Simulation summary

Formula & Symmetry & System & Method & Formation energy in BEEF-vdW [eV per atom] & Spread of the formation energy over BEEF-vdW's ensemble [eV per atom] & Spread of the energy above the mixture of its competing phases [meV per atom] & Share of the ensemble in which it lies below the mixture of its competing phases [%] \\
\hline
Ag$_3$HgRu$_4$O$_{12}$ & C2/m, #12 & compare: mixture & BEEF-vdW & -0.649 & 0.214 & 16 & 24 \\